Computed values

Crystal & Symmetry & Case & Theory & Remark & Result \\
\hline
triclinic RhTiF6 & P-1 & - & DFT-HSE06 & - & calculated bandgap energy 2.58 eV \\
monoclinic indium gallium zinc oxide & P2/m & nitrogen-zinc pair (N$_{\mathrm{O}}$–Zn$_{\mathrm{Ga}}$), alloy with ordered site occupancy & PBE0 & N_O–Zn_Ga(+3) may not be converged; the host may rearrange around N_O–Zn_Ga(+2) & transition level ε(+3/+2) measured from the VBM 1.80 eV \\
tetragonal CdHg$_{4}$Se$_{4}$Te & I$\bar{4}$m2 & - & r2SCAN+SOC & doubtful: it includes the strain energy of another functional's geometry & ΔE$_{f}$ -0.36 eV atom⁻¹ \\
Y2Zn6Sn3 & P-62m & - & DFT-r2SCAN & - & ε″ (interband, 0.5 eV) 4.2; ε″ (interband, 0.75 eV) 22; ε″ (interband, 1 eV) 23; ε″ (interband, 1.25 eV) 29; ε″ (interband, 1.5 eV) 42; ε″ (interband, 2 eV) 43 \\
tetragonal HfTaNb$_{2}$ & P4/mmm & - & DFT-r2SCAN & - & elastic shear modulus 40.9 GPa; modulus of elasticity 113 GPa; Poisson ratio 0.38; density 11.9 g/cm^3; bulk modulus (K) 152 GPa; universal anisotropy index A^U 0.16 \\
CsAlAs2O7 & P-1 & - & DFT-r2SCAN & - & distance to the convex hull 0.0 meV/atom; E$_{coh}$ 4.68 eV atom⁻¹; density 4.34 g/cm^3 \\
cubic Ta$_{3}$Al$_{3}$C & Fd$\bar{3}$m & (211) facet & DFT-r2SCAN & - & E$_{surf}$ 2.22 J m⁻² \\
Ruddlesden-Popper Rb$_{3}$Cd$_{2}$Cl$_{7}$ & - & p-type transport & HSE06 + SOC & - & S (300 K, doping 1e+18 cm⁻³) 730 uV/K; S (300 K, doping 1e+19 cm⁻³) 531 uV/K; S (300 K, doping 1e+20 cm⁻³) 332 uV/K; S (300 K, doping 1e+21 cm⁻³) 122 uV/K \\
tetragonal sodium tetrachloropalladate(II) & P4/ncc & (001) facet, PdCl$_{4}$-terminated, with 4 Na beneath, from the bulk band edges & DFT-HSE06 & - & conduction band minimum below the vacuum level 4.98 eV \\
monoclinic Sr$_{3}$YCo$_{2}$O$_{8}$ & Pm & - & r2SCAN+U & - & plasma frequency 2.43 eV; RMS Fermi velocity 7.11 ×10⁵ m/s; ρλ 61.5 ×10⁻¹⁶ Ω m²; minimum unscreened plasma frequency 0.48 eV; Drude plasma energy (maximum over directions) 3.04 eV; ρ$_{0λ}$ along the best axis 40.1 ×10⁻¹⁶ Ω m² \\
triclinic NiMo$_{6}$Te$_{8}$ & P1 & - & DFT-HSE06 & - & calculated E$_{g}$^SOC 0.00 eV \\
tetragonal V$_{2}$Co$_{9}$Zn & P4/mmm & - & DFT-r2SCAN & - & ΔE$_{f}$ 0.00 eV atom⁻¹ \\